Calculated properties

MgCd7SSe7 [P3m1]
functional: HSE06
lowest optical phonon frequency at Γ (imaginary shown as negative): 18.37 cm⁻¹

Na2AgSbBr6 [R3], neutral Ag vacancy, 40-atom cell
functional: r2SCAN
average outward displacement of the defect's nearest neighbors: 0.017 Å
largest displacement of a host atom: 0.146 Å

orthorhombic TiNiGe (titanium nickel germanide) [Pnma]
functional: r²SCAN with spin–orbit coupling
remark: The undoped crystal's own electrons and holes change the coefficient by 10 μV/K or more up to 10²¹ per cm³ at 300 K, up to 10²¹ at 600 K and up to 10²¹ at 900 K, and the second set's often at heavier doping and lower temperature too. Those values, of which some even have their sign reversed, hang on the overlap, and on giving electrons and holes the same relaxation time. HSE06 gives these bands no gap
σ/τ (undoped, 300 K): 18 ×10¹⁸ per Ω m s
σ/τ (undoped, 600 K): 23 ×10¹⁸ per Ω m s
σ/τ (undoped, 900 K): 30 ×10¹⁸ per Ω m s

trigonal CaMn2P2 (calcium manganese phosphide) [P-3m1], [0001] axis strained uniaxially by -1.5%
functional: HISS
remark: doubtful
strain energy: 1.516 meV atom⁻¹
σ (uniaxial, tension positive): -1.529 GPa

monoclinic CaBi2O4 (calcium bismuth oxide) [C2/m], 600 K
functional: r²SCAN+rVV10
median mean free path of heat-carrying phonons: 6.1 nm
median speed of heat-carrying phonons: 2.2 km s⁻¹
median lifetime of the phonons responsible for heat conduction: 3.2 ps

orthorhombic Bi3SbO7 [C2221]
functional: r2SCAN
E_f: -1.39 eV/atom

P-3m1 Ta2C(01-11) on I-42d AgGaTe2(103)
functional: r²SCAN+rVV10
remark: this method failed a lab check: work of separation
work of interfacial separation: 1.80 J m⁻²

orthorhombic Sc-Cd-Sn compound ScCdSn [Cmmm]
functional: r²SCAN+rVV10
bulk elastic modulus: 74 GPa

NaZn2GaTe4 [I-4]
functional: HSE06
calculated energy band gap: 1.49 eV

tetragonal Ra2CdGe2O7 [P-421m]
functional: r2SCAN
electric field gradient V_zz at Ra: -21.5 ×10²¹ V/m²
quadrupole asymmetry parameter for radium: 0.10
electric field gradient V_zz at Cd: 9.01 ×10²¹ V/m²
quadrupole asymmetry parameter for cadmium: 0.00
electric field gradient V_zz at Ge: 8.78 ×10²¹ V/m²
quadrupole asymmetry parameter for germanium: 0.83

rhombohedral BN
functional: r²SCAN and r²SCAN+rVV10
largest ω_LO among the polar modes: 1622 cm⁻¹
experiment: BN (cubic, F-43m): zone-centre LO phonon 1305 cm⁻¹ (polycrystal, Raman scattering)

monoclinic Cu2RhBr6 (copper rhodium bromide) [C2/m]
functional: HSE06
largest sphere-integrated Cu moment magnitude: 0.30 μB

TiNb2O7 [Cm]
functional: r2SCAN
volume: 13.4 Å³ per atom

tetragonal UAsTe [P4/nmm]
functional: r²SCAN+rVV10
modulus of rigidity: 42.7 GPa
Young modulus: 107 GPa
Poisson's ratio (μ): 0.26
theoretical density: 9.46 g cm⁻³
bulk modulus: 73.6 GPa
elastic anisotropy index Aᵁ: 0.41
experiment: UAsTe (UGeTe type, I4/mmm): density 9.836 g/cm³ (X-ray diffraction)

tetragonal Ba-Pd-In-Ga compound Ba2Pd3InGa4 [P-4m2]
functional: r2SCAN
In 5p PDOS per atom integrated over occupied states: 2.3
E_F-referenced center of mass of the occupied In 5p partial DOS: -3.22 eV
Ga 4s PDOS per atom integrated over occupied states: 1.3
E_F-referenced center of mass of the occupied Ga 4s partial DOS: -6.12 eV
Ga 4p PDOS per atom integrated over occupied states: 2.2
E_F-referenced center of mass of the occupied Ga 4p partial DOS: -2.57 eV

monoclinic Nd2TiVO6 (neodymium titanium vanadium oxide) [C2/m], (100) facet
functional: r2SCAN
remark: may be polar
surface energy per unit area: 1.54 J m⁻²